DFT results

At the r²SCAN+U level, As₂MnO₆Si [#2] (species: As2O3 O2) shows an energy to give off solid As2O3 of 0.14 eV per formula unit of As₂O₃, a mass that the first step gives off as As2O3 of 60.2 %, an energy to give off O2 of 4.61 eV per molecule and a mass that the first step gives off as O2 of 14.6 %.